First-principles data

AsB₂P(212) surface (P-4m2) by r2SCAN meta-GGA => surface energy 1.82 J/m²
K3Y2RhO6 (C2/m) by r2SCAN meta-GGA => average volume per atom 14.8 A^3/atom